First-principles data

MnFeCoSn (F-43m)
functional: DFT (r2SCAN)
remark: another spin order may be lower
magnetic moment per formula unit: 6.06 μB

K3PaZr2Te6 (C2/m)
functional: r²SCAN+rVV10
magnetic moment per formula unit: 0.00 μB

Ga5As3S3 (Pmm2)
functional: r²SCAN+rVV10
magnetic moment per formula unit: 0.00 μB

ZrGaSi2 (P-1)
functional: DFT (r2SCAN)
magnetic moment per formula unit: 0.00 μB

AlCo3Pt2 (P2/m)
functional: DFT (r2SCAN)
remark: doubtful: the cell isn't fully relaxed; another spin order may be lower
magnetic moment per formula unit: 5.86 μB

ScTi2Sn (Cmcm)
functional: DFT (r2SCAN)
magnetic moment per formula unit: 0.00 μB

TiRuSi (Ima2)
functional: DFT (r2SCAN)
magnetic moment per formula unit: 0.00 μB

Ti3RhCo4Ir4 (P2/m)
functional: hybrid DFT (HSE06)
remark: another spin order may be lower
magnetic moment per formula unit: 7.57 μB

La4Ni2Ru (I-42d)
functional: DFT (r2SCAN)
magnetic moment per formula unit: 0.00 μB

Co4NiVS8 (R3m)
functional: r²SCAN+rVV10
remark: other calculations of this phase find no net moment
magnetic moment per formula unit: 2.97 μB

TbPt2Be2 (P4/nmm)
functional: DFT (r2SCAN)
remark: 4f moments left out
magnetic moment per formula unit: 0.00 μB

GaS (R-3m)
functional: HSE06+D3
magnetic moment per formula unit: 0.00 μB

Hf3Te5 (R-3m)
functional: r²SCAN+rVV10
magnetic moment per formula unit: 0.00 μB

BaZnO2 (Cmcm)
functional: DFT (r2SCAN)
magnetic moment per formula unit: 0.00 μB

CsPtFeF5 (Imma)
functional: DFT (r2SCAN)
magnetic moment per formula unit: 0.00 μB

Ti2Sn3 (Cmce)
functional: DFT (r2SCAN)
magnetic moment per formula unit: 0.00 μB

MgBe2O3 (P3m1)
functional: DFT (r2SCAN)
magnetic moment per formula unit: 0.00 μB

Ag2MnF6 (C2/m)
functional: r²SCAN+U
magnetic moment per formula unit: 3.00 μB

LiBH4 (I-4)
functional: DFT (r2SCAN)
magnetic moment per formula unit: 0.00 μB

OsTe2 (Pnnm)
functional: DFT (r2SCAN)
magnetic moment per formula unit: 0.00 μB

Zr8Rh4Cu4InSn7 (P2)
functional: DFT (r2SCAN)
magnetic moment per formula unit: 0.00 μB

monoclinic Co3Se4
functional: DFT (LDA)
magnetic moment per formula unit: 0.41 μB

YCr2Si2 (I4/mmm)
functional: PBEsol+SOC
magnetic moment per formula unit: 0.00 μB

K2Nd18Te21 (P-62m)
functional: r²SCAN+rVV10
remark: 4f moments left out
magnetic moment per formula unit: 0.00 μB

rutile VO2
functional: vdW-DF-cx
magnetic moment per formula unit: 1.00 μB

K2CuF4 (I4/mmm)
functional: DFT (r2SCAN)
remark: the magnetic order is undecided
magnetic moment per formula unit: 1.00 μB

γ-HMnO2 (P2_1/c)
functional: PBE+U
magnetic moment per formula unit: 0.00 μB

SrZrO3 (R3m)
functional: r²SCAN+rVV10
magnetic moment per formula unit: 0.00 μB

KPtIn2 (Cmcm)
functional: DFT (r2SCAN)
magnetic moment per formula unit: 0.00 μB

Ti6MnGe (F4_132)
functional: DFT (r2SCAN)
magnetic moment per formula unit: 0.00 μB

Cu3V4Te8 (R3m)
functional: DFT (r2SCAN)
magnetic moment per formula unit: 7.88 μB

stannite Cu2ZnSiTe4
functional: hybrid DFT (HSE06)
magnetic moment per formula unit: 0.00 μB